Calculated properties

Sr3Rh7Ga2 (space group No. 166); r²SCAN; L* (CIELAB colour): 84; redness (a*): 0.00; colour coordinate b*: 5; CIELAB chroma: 5